Computed values

## ZnPt6Ni5 (space group Cmmm)
r2SCAN meta-GGA results
formation energy: -0.21 eV per atom

## InFeMn (space group Pnma)
SevenNet-l3i5 (machine-learned potential) results
remark: doubtful: it relaxed to a cell whose proportions differ from the given one's by over 8%
formation energy: 0.19 eV per atom

## chalcopyrite InAuS2
HSE06 hybrid DFT results
formation energy: -0.38 eV per atom

## ThMgSe3 (space group Cmcm)
r2SCAN meta-GGA results
formation energy: -1.81 eV per atom

## InKSTe (space group Cc)
r²SCAN+SOC results
formation energy: -1.00 eV per atom

## Hg3Cd4MgTe8 (space group P3m1)
PET-MAD-S 1.6+D3(BJ) (machine-learned potential) results
formation energy: -0.47 eV per atom

## FeCu5Cl12 (space group P-1)
r²SCAN+U+rVV10 results
formation energy: -0.82 eV per atom

## CoPa2C2 (space group I4/mmm)
r2SCAN meta-GGA results
formation energy: -0.48 eV per atom

## Ti5TaO12 (space group C2/m)
DFT (PBEsol) results
formation energy: -3.10 eV per atom

## Ge8S3SeTe4 (space group R-3m)
DFT (PBEsol) results
formation energy: -0.15 eV per atom

## CrNbMo2W2C6 (space group Cm)
MS-B86bl results
formation energy: -0.05 eV per atom

## IrTiSr (space group P4/nmm)
r2SCAN meta-GGA results
formation energy: -0.58 eV per atom